Simulation summary

When orthorhombic Li2BiO2I (space group Amm2, orthorhombic) is calculated with r2SCAN+rVV10, the volume of the conventional unit cell (Z = 2) is 213.0 Å³.
We ran PBEsol on tetragonal CuHg2BS4 (space group I-4, tetragonal) and found that its volume of the conventional unit cell (Z = 2) is 299.7 Å³.
We ran HSE06 on rhombohedral InGaAs2 (space group R3m, rhombohedral) and found that its volume of the conventional unit cell (hexagonal axes) is 616.9 Å³ and its number of formula units Z is 6.
When Ca4Ag3Au2 (space group P-3m1) is calculated with r²SCAN, the volume of the conventional unit cell is 215.2 Å³ and the number of formula units Z is 1.